r2SCAN+U run on Cu2ZnO4 in I4_1/amd finished: cell volume V (Z = 4) = 304.6 Å³, volume per atom = 10.88 Å³
r2SCAN+rVV10 run on Mg2P2Se6 in R-3 finished: unit cell volume (hexagonal axes) = 716.4 Å³, number of atoms in the cell = 30
r2SCAN+rVV10 run on C14H13BrN2OS in P-1 finished: unit cell volume (64 atoms) = 673.3 Å³
r2SCAN run on BaCdSe2 in P63/mmc finished: unit-cell volume = 231.0 Å³, number of formula units Z = 2, volume per atom = 28.88 Å³
r2SCAN+rVV10 run on KGeNbO5 in Pna2_1 finished: unit-cell volume = 982.4 Å³, number of formula units Z = 8, volume per atom = 15.35 Å³
PBEsol run on Sc2CS in P-4m2 finished: cell volume V = 76.92 Å³, number of formula units Z = 1
r2SCAN run on CaSeO3 in P4_1 finished: cell volume (Z = 4) = 282.4 Å³
PET-OMAD-S (machine-learned potential) run on ZnAl4 in Ccce finished: unit cell volume = 349.7 Å³, number of atoms in the cell = 20
rev-vdW-DF2 run on CuSiO3 in Pmma (remark: not the ground state) finished: unit cell volume (10 atoms) = 116.2 Å³, volume per atom = 11.62 Å³
r2SCAN+rVV10 run on Bi2Sn2Te2S3 in P-3m1 finished: unit-cell volume = 256.0 Å³, number of atoms in the cell = 9
r2SCAN+SOC run on Ba4Mg3ZnAl2 in Cm finished: unit cell volume = 678.5 Å³, number of formula units Z = 2
mBEEF run on LaInS3 in Pnma finished: cell volume V (20 atoms) = 475.2 Å³
HSE06 run on KTaWN4 in I-4 finished: cell volume (Z = 2) = 293.4 Å³
PET-OMat-S (machine-learned potential) run on Pd2Cd in P-1 finished: unit cell volume = 100.7 Å³, number of atoms in the cell = 6, volume per atom = 16.79 Å³
GFN1-xTB (tight binding) run on W3S5Se in P3m1 (remark: doubtful: it relaxed to a cell whose proportions differ from the given one's by over 8%) finished: unit cell volume = 154.4 Å³, number of atoms in the cell = 9
LDA run on AlBN2 in P-3m1 finished: cell volume V (8 atoms) = 94.58 Å³
PBEsol run on PtPd2CoSi4 in Pm finished: volume of the conventional unit cell = 110.5 Å³, number of formula units Z = 1
AM05 run on PtSn4 in Ccce finished: cell volume V = 466.6 Å³, number of atoms in the cell = 20, volume per atom = 23.33 Å³
r2SCAN+rVV10 run on K2NaScO3 in Cmme finished: unit cell volume = 491.1 Å³, number of atoms in the cell = 28
PET-OMat-S (machine-learned potential) run on Sc4Ni4Ga3Si in P2/m finished: volume of the conventional unit cell = 181.1 Å³, number of atoms in the cell = 12
LDA run on Ni2SiO4 in Fd-3m finished: unit-cell volume (56 atoms) = 498.2 Å³, volume per atom = 8.896 Å³
SCAN run on parascandolaite (KMgF3) finished: conventional cell volume (Z = 1) = 61.95 Å³, volume per atom = 12.39 Å³
PET-OMAD-S (machine-learned potential) run on Sr2La2Ag2Se5S in C2/m finished: cell volume = 642.0 Å³, number of formula units Z = 2
r2SCAN run on Sc4In2O9 in P-3c1 finished: cell volume = 360.9 Å³, number of formula units Z = 2